First-principles data

compound & space group & theory & Pd 4d orbital occupancy per atom & centre of gravity of the occupied Pd 4d states with respect to the Fermi energy [eV] & P 3p orbital occupancy per atom & centre of gravity of the occupied P 3p states with respect to the Fermi energy [eV] \\
\hline
Pd2Sr3P4 & C2/m & r2SCAN & 9.4 & -3.23 & 4.0 & -3.40 \\